DFT results

| Crystal | Symmetry | Theory | Result |
|---|---|---|---|
| CuYO3 | No. 167 | WC | unit cell volume (hexagonal axes, 30 atoms) 316.9 Å³ |
| Ni6Se | No. 166 | SevenNet-0 (machine-learned potential) | unit cell volume (hexagonal axes, 21 atoms) 239.8 Å³ |